Simulation summary

Formula & Space group & Case & Theory & Remark & Result \\
\hline
tetragonal Zn2SnSiN4 & I-4, #82 & - & r2SCAN & - & strongest Raman line 600 cm-1; strongest Raman line percent of area 73; strongest Raman line efficiency 790 ×10⁻⁹ per cm per sr; total Raman efficiency 1100 ×10⁻⁹ per cm per sr; mean electronic permittivity 5.69 \\
orthorhombic FrNa2Bi & Pmmn, #59 & - & r2SCAN+rVV10 & - & electron mass (along a) 0.058 m_e; electron mass (along c) 0.074 m_e; electron mass (along b) 0.10 m_e \\
WO3 glass & - & Co_W defect & HSE06 & this method failed its lab check; a learned potential made the glass & standard deviation over sites of the transition level above valence band (0/-4) 0.45 eV \\
inverse spinel zinc orthostannate & P4_122, #91 & Zn_i defect, in the growth that favours it most & r2SCAN with HSE06 band edges & further charges may be stable & formation energy with Fermi level at valence band top (charge +2) -3.26 eV; formation energy with Fermi level at valence band top (charge +1) -0.11 eV; formation energy with Fermi level at valence band top (charge 0) 3.12 eV \\
Pt (111) coating on ruthenium diboride-structured OsB2 (110) & - & - & r2SCAN+rVV10 & this method failed its lab check & work of separation 4.16 J/m²; work of adhesion (at most twice the metal's surface energy) 4.16 J/m²; contact angle 11 degrees \\
tetragonal ordered ZnSe0.2S0.8 & I-4, #82 & - & G₀W₀@r2SCAN, with spin-orbit coupling where it matters, averaged at 300 K, over all directions & - & mean electron mass by G0W0 0.188 mₑ \\
orthorhombic Ta2Ge(001) surface & Pnma, #62 & Ta termination above Ge & r2SCAN & - & work function 4.41 eV \\
orthorhombic Y4AuSe3 & Cmmm, #65 & - & r2SCAN & - & elastic constant (C11) 118 GPa; elastic constant (C12) 29.8 GPa; elastic constant (C13) 74.9 GPa; elastic constant (C22) 157 GPa; elastic constant (C23) 25.2 GPa; elastic constant (C33) 127 GPa \\
Ti3TaSn2C2 & P3m1 & - & r2SCAN & - & electrons per atom (filled shells, Ti 3d) 2.9; band centre from the Fermi level (filled shells, Ti 3d) -2.69 eV; electrons per atom (filled shells, Ta 5d) 4.0; band centre from the Fermi level (filled shells, Ta 5d) -3.55 eV; electrons per atom (filled shells, Sn 5s) 1.4; band centre from the Fermi level (filled shells, Sn 5s) -8.01 eV \\
tetragonal SrPtGe3 & I4mm, #107 & n-type carriers & r2SCAN + spin-orbit coupling & The undoped crystal's own electrons and holes change the coefficient by 10 μV/K or more up to 10²¹ per cm³ at 300 K, up to 10²¹ at 600 K and up to 10²¹ at 900 K, and the second set's often at heavier doping and lower temperature too. Those values hang on the overlap, and on giving electrons and holes the same relaxation time. HSE06 gives these bands no gap & Seebeck coefficient at 600 K (doping 1e+18 per cm³) -7 μV/K; Seebeck coefficient at 600 K (doping 1e+19 per cm³) -7 μV/K; Seebeck coefficient at 600 K (doping 1e+20 per cm³) -7 μV/K; Seebeck coefficient at 600 K (doping 1e+21 per cm³) -9 μV/K \\
monoclinic LuGe (lutetium monogermanide) & P2_1/m, #11 & - & r2SCAN & - & bulk modulus 91 GPa \\
NiCr2O7 & P63/m & (12-30) surface & r2SCAN+U & - & surface energy 0.37 J/m² \\
InVF2 & R-3m & - & r2SCAN+U+rVV10 & - & largest spin moment within a sphere 2.27 μB \\
chalcopyrite CdSnSb2 & - & - & r2SCAN & without LO-TO splitting & highest zone-center phonon 179 cm⁻¹ \\
tetragonal HfPd6Sn & P4/mmm, #123 & - & r2SCAN & - & electrons per atom (filled shells, Sn 5p) 2.4; band centre from the Fermi level (filled shells, Sn 5p) -4.42 eV \\
La2ZrSe5 & Pnma & - & r2SCAN+rVV10 & - & hole mass (along c) 0.35 m_e; hole mass (along b) 0.48 m_e; hole mass (along a) 1.1 m_e \\